FeSb2F8 (P-1) was studied in r2SCAN+U+rVV10, where its E above hull equals 24 meV/atom, its ρ equals 4.74 g/cm^3 and its spin-orbit-corrected formation energy per atom equals -2.469 eV atom⁻¹. Within r2SCAN meta-GGA, intermetallic WCoNi4 (C2/m) is found to have a W-5d N(EF) per eV per W atom of 0.54, a Co-3d N(EF) per eV per Co atom of 0.86 and a Ni-3d N(EF) per eV per Ni atom of 0.49. Within r2SCAN meta-GGA, a neutral missing O atom in Hf3GeO8 (I-42m) (8i site at (0.21, 0.21, 0.41), O-rich conditions) is found to have an E_f (unrelaxed) of 5.42 eV and a total moment difference (final − initial) of 0.0 μB. Within GLLB-SC, Sr2HfS4 (strontium hafnium sulfide) (Pbam) is found to have a CBM effective mass of 0.65 m₀. Sn4CGe3 (P3m1) was studied in GFN1-xTB (tight binding), where its volume equals 24 Å3/atom. TaCoNi4 (F-43m) was studied in r2SCAN meta-GGA, where its average net Bader charge per Ta atom equals 1.42 e, its average net Bader charge per Co atom equals 0.07 e and its average net Bader charge per Ni atom equals -0.37 e. intermetallic Ru3Co4Ag (P1) was studied in DFT (PBEsol), where its density of states within about 0.4 eV of the Fermi energy equals 1.207 states/eV per atom, its spin polarization near the Fermi level equals -18.58 % and its max. atomic spin moment ms equals 1.633 μB. A F-for-Te substitution in AgIn2SbTe2 (Cmc21) was studied in r2SCAN+rVV10 with HSE06 band edges, where its (-1/0) level relative to the valence band maximum equals 0.07 eV and its (-1/0) level's depth below the conduction band minimum equals 0.40 eV. Within r2SCAN with HSE06 band edges, Zn on S's site in Dy2ZnS4 (Pnma) (site 8d at 0.17 0.52 0.25) (remark: further charges may be stable) is found to have a 0–0 transition energy for hole capture starting from charge state 0 of 2.38 eV, a Franck–Condon shift for hole capture at charge 0 of 0.74 eV, a PL peak position for radiative hole capture by the 0 charge state of 1.64 eV and a FWHM at room temperature of the luminescence from hole capture by a centre of charge 0 of 0.47 eV. A neutral Pt-on-Co antisite in CoPt4 (I4/mmm) (25-atom cell) was studied in DFT (PBEsol), where its density of states within about 0.4 eV of the Fermi energy equals 1.269 states/eV per atom, its spin polarization near the Fermi level equals -14.80 % and its max. atomic spin moment ms equals 1.975 μB. Within HSE06 hybrid DFT, a (010) slab of TlCuHfS3 (thallium copper hafnium sulfide) (Cmcm) (Tl termination above 2 S, from the bulk band edges) is found to have a surface EA of 2.7 eV. Zn3Mo2N4 (P3m1) was studied in r2SCAN meta-GGA, where its ρ equals 7.47 g/cm^3, its formation energy with respect to competing phases equals 23 meV/atom, its cohesion energy equals 4.24 eV atom⁻¹ and its total density of states (TDOS) at EF equals 0.04 per eV per atom. C20H16ClNO (P-1) was studied in r2SCAN+rVV10, where its average net Bader charge per C atom equals 0.07 e, its average net Bader charge per H atom equals 0.08 e, its average net Bader charge per O atom equals -1.20 e, its average net Bader charge per N atom equals -1.28 e and its average net Bader charge per Cl atom equals -0.28 e. Within r2SCAN meta-GGA, La4As2SSe2 (C2/m) (+2% uniaxial strain along [010]) is found to have a volume of 29 Å3/atom. CaCeAc2P4 (calcium cerium actinium phosphide) (P2/m) was studied in r2SCAN+rVV10, where its effective mass of holes in a direction inclined at 3° to [101] equals 0.45 m₀, its mh* along b equals 0.72 m₀ and its effective mass of holes in a direction inclined at 3° to [10−1] equals 2.1 m₀. YAcGeO5 (C2/c) was studied in r2SCAN shifted to the HSE06 gap, where its n(589 nm) at 3° from the a axis equals 1.83, its n(589 nm) nearly ⊥ ab equals 1.87 and its index of refraction for b-polarized light (589 nm) equals 1.91. Within r2SCAN+rVV10, the 119Sn Mössbauer spectrum of YSn2Te4 (yttrium tin telluride) (Cmcm) is found to have a Sn isomer shift relative to CaSnO3 or SnO2 of 3.18 mm/s, a Sn quadrupole splitting of 0.54 mm/s, a Vzz(Sn) of -6.42 ×10²¹ V/m² and an EFG asymmetry (Sn) of 0.22. Within r2SCAN meta-GGA, intermetallic SrMg2Sn2 (P21/m) is found to have a ρλ product along the least favorable axis of 388 ×10⁻¹⁶ Ω m². Within r2SCAN with HSE06 band edges, the S self-interstitial in BiCuPtS3 (bismuth copper platinum sulfide) (P212121) (at the chemical potential limit most favorable to the defect) (remark: further charges may be stable) is found to have a formation energy ΔEf with the Fermi level at the center of the bandgap of 1.81 eV. Zr6Fe2In (Immm) was studied in r2SCAN meta-GGA, where its D(EF) equals 0.88 per eV per atom. C14H18O6 (P-1) was studied in r2SCAN+rVV10, where its elastic stiffness C44 equals 23.5 GPa, its elastic stiffness C55 equals 14.0 GPa, its elastic stiffness C66 equals 13.2 GPa, its elastic stiffness C14 equals -10.9 GPa, its elastic stiffness C15 equals 7.6 GPa and its elastic stiffness C16 equals -6.0 GPa. Within r2SCAN meta-GGA, a (10-11) slab of Ag3O (silver oxide) (P-31m) (Ag termination above O) is found to have a workfunction of 5.0 eV. Within HSE06 hybrid DFT, titanite-type CaGe2O5 (C2/c) (-2% uniaxial strain along [010]) is found to have a calculated energy band gap of 4.7 eV. Within DFT (PBEsol), TiCrIrZn (F-43m) (-3% uniaxial strain along [001]) is found to have a volume of 14 Å3/atom. CrTaO4 (chromium tantalum oxide) (I41md) was studied in r2SCAN+U, where its one-dimensional r.m.s. amplitude of vibration of chromium atoms at 298 K equals 0.055 Å, its one-dimensional r.m.s. amplitude of vibration of tantalum atoms at 298 K equals 0.056 Å and its one-dimensional r.m.s. amplitude of vibration of oxygen atoms at 298 K equals 0.069 Å. Within DFT-LDA, galena (PbS) (+4.5% shear deformation between [110] and [001]) is found to have an energy relative to the unstrained structure of 2.599 meV/atom and a shear stress component of 0.820 GPa. NiCuBi (P4/nmm) was studied in r2SCAN meta-GGA, where its elastic stiffness C11 equals 144 GPa, its elastic stiffness C12 equals 55.9 GPa, its elastic stiffness C13 equals 76.0 GPa, its elastic stiffness C33 equals 131 GPa, its elastic stiffness C44 equals 41.4 GPa and its elastic stiffness C66 equals 25.1 GPa. Ti15Al6Bi2As (titanium aluminum bismuth arsenide) (Fmmm) (with the lattice vectors of Ti15In6Bi2As) was studied in r2SCAN+D3(BJ)+SOC, where its density of states within about 0.4 eV of the Fermi energy equals 0.884 states/eV per atom. Hf2SnSb3 (hafnium tin antimonide) (P-4m2) (ε_biax = +2.25% in the (100) plane) was studied in r2SCAN meta-GGA, where its unit-cell parameter c equals 8.857 Å, its ρ equals 9.520 g/cm^3, its average nearest-neighbour interatomic distance equals 3.006 Å, its min. Sn–1NN distance equals 2.879 Å, its largest Sn–ligand distance in the first coordination shell equals 3.124 Å and its relative change in the (100) interplanar spacing equals -1.725 %. Within r2SCAN meta-GGA, intermetallic Pd6PtAu2 (C2/m) (remark: metallic, and in good metals electrons carry most of the heat) is found to have a Pugh ratio (K/G) of 3.64, a longitudinal sound velocity of 4.16 km/s, a transverse acoustic velocity of 1.87 km/s, an average elastic wave velocity vm of 2.10 km/s, a Debye temperature θD of 251 K and a minimum lattice thermal conductivity of 0.71 W/mK. Within r2SCAN+rVV10, BeCu2Cl4 (I-42m) (at 16 GPa) is found to have a volume of 15 Å3/atom. Y4SnAsSe2 (P2/m) was studied in r2SCAN+rVV10, where its Y-4d N(EF) per eV per Y atom equals 0.37, its Sn-5s N(EF) per eV per Sn atom equals 0.002, its Sn-5p N(EF) per eV per Sn atom equals 0.15, its As-4s N(EF) per eV per As atom equals 0.002, its As-4p N(EF) per eV per As atom equals 0.058 and its Se-4p N(EF) per eV per Se atom equals 0.053.